Compound; Space group; Method; Remark; Result; experimental value
Ba2Cu3F12; #2; HSE; -; calculated smallest direct gap 0.66 eV; -
magnesium hafnate; #161; HSE; -; "calculated smallest direct gap 6.93 eV; ρ_calc 7.32 g/cm3; E_compound − E_competing phases 29 meV per atom"; -
Sr3Ag2Sc2O5S2; I4/mmm; r²SCAN; -; calculated smallest direct gap 1.88 eV; -
C12H28B10Si2; C2/m; r2SCAN+rVV10; -; calculated smallest direct gap 4.55 eV; -
KNaPuBr6; #163; HSE; -; calculated smallest direct gap 2.23 eV; -
C10H15NO2S; P21; HSE; -; "calculated smallest direct gap 4.29 eV; calculated E_gap with SO coupling 4.29 eV"; -
Sc2O(TeO3)2; C2/c; HSE; -; "calculated smallest direct gap 4.97 eV; calculated E_gap with SO coupling 4.88 eV; calculated Eg^dir (with SOC) 4.93 eV"; -
Mn3Ga2Cl8; #12; HSE; -; calculated smallest direct gap 4.46 eV; -
K3NbS4; #62; HSE; -; "calculated smallest direct gap 3.31 eV; calculated E_gap with SO coupling 3.31 eV"; -
barium zinc oxide; #152; r2SCAN0; -; "calculated smallest direct gap 5.02 eV; ρ_calc 5.87 g/cm3; E_compound − E_competing phases -12 meV per atom"; -
C14H9IN2; P-1; HSE; -; "calculated smallest direct gap 2.89 eV; calculated E_gap with SO coupling 2.80 eV; calculated Eg^dir (with SOC) 2.85 eV"; -
In5Ta5O4(CN2)F20; #8; HSE; -; "calculated smallest direct gap 4.32 eV; calculated E_gap with SO coupling 4.17 eV; ρ_calc 4.15 g/cm3; E_compound − E_competing phases 32 meV per atom"; -
LuCuO3; #62; HSE; -; "calculated smallest direct gap 1.83 eV; ρ_calc 8.66 g/cm3; E_compound − E_competing phases 122 meV per atom"; -
AgMg2GaS4; #121; r²SCAN; -; calculated smallest direct gap 2.72 eV; -
CaAg2GaF8; #10; r²SCAN; -; calculated smallest direct gap 0.47 eV; -
CeZnPN; #166; HSE; -; "calculated smallest direct gap 1.23 eV; calculated E_gap with SO coupling 1.15 eV"; -
α-potassium octahydridotriborate; -; HSE; -; "calculated smallest direct gap 7.49 eV; calculated E_gap with SO coupling 7.36 eV"; -
CaFeAs2O7; #14; r2SCAN+U; -; calculated smallest direct gap 2.12 eV; -
C15H11FN2O3S; #2; HSE; -; "calculated smallest direct gap 3.45 eV; calculated E_gap with SO coupling 3.42 eV"; -
Mg2RuCl6; #148; HSE; -; calculated smallest direct gap 3.70 eV; -
indium selenide iodide; #156; HSE; -; "calculated smallest direct gap 2.42 eV; calculated E_gap with SO coupling 1.94 eV; calculated Eg^dir (with SOC) 2.21 eV"; -
thenardite (Na2SO4); Fddd; PBE0; -; calculated smallest direct gap 7.79 eV; -
Ce2PuN4; #55; HSE; -; calculated smallest direct gap 1.05 eV; -
Fr2AuBr7; I4/mmm; HSE; -; "calculated smallest direct gap 2.03 eV; calculated E_gap with SO coupling 1.92 eV; calculated Eg^dir (with SOC) 2.02 eV"; -
Zn2FeSbO6; R3; HSE; -; "calculated smallest direct gap 3.77 eV; calculated E_gap with SO coupling 3.62 eV"; -
B1 magnesium selenide; -; HSE06+D3; -; "calculated smallest direct gap 3.94 eV; ρ_calc 4.43 g/cm3; E_compound − E_competing phases -723 meV per atom"; "density = 4.2 g/cm³ (rock salt); MgSe (zinc blende, F-43m): band gap = 4.05 eV (300 K)"
KPu(PO4)2; #12; HSE; -; calculated smallest direct gap 2.19 eV; -
chalcopyrite CdSiAs2; I-42d; HSE06+D3; -; calculated smallest direct gap 1.69 eV; band gap = 1.6 eV
C8H20NiO4P2S4; P21/c; HSE; -; "calculated smallest direct gap 3.55 eV; calculated E_gap with SO coupling 3.50 eV"; -
LiCa2RuO6; P21/c; HSE; -; calculated smallest direct gap 1.09 eV; -
Y2NpPuO8; #47; HSE; -; calculated smallest direct gap 1.90 eV; -
Nd4B4O11F2; #15; HSE; 4f levels left out; calculated smallest direct gap 6.97 eV; -